Mg2PtO4 in Pbam
functional: DFT (r2SCAN)
unit-cell volume: 142.9 Å³
number of atoms in the cell: 14
volume per atom: 10.21 Å³

FeCoNi in I4mm
functional: DFT-PBEsol
unit-cell volume (Z = 2): 65.08 Å³
volume per atom: 10.85 Å³

Sc2Se2Te in Immm
functional: PET-OMAD-S+D3(BJ) (machine-learned potential)
unit-cell volume (10 atoms): 242.3 Å³
volume per atom: 24.23 Å³

CaZrSb2Si2 in Imm2
functional: PET-MAD-S 1.6 (machine-learned potential)
unit-cell volume: 287.8 Å³
number of atoms in the cell: 12
volume per atom: 23.99 Å³

zinc blende SiGe
functional: DFT-PBE
unit-cell volume: 175.0 Å³
number of formula units Z: 4

Y2O2Te in I4/mmm
functional: DFT-PBEsol
unit-cell volume (Z = 2): 186.1 Å³

rock salt SnAs
functional: DFT (r2SCAN)
unit-cell volume: 190.3 Å³
number of atoms in the cell: 8

HIrSSe in R3m
functional: vdW-DF2
unit-cell volume (hexagonal axes, 12 atoms): 242.9 Å³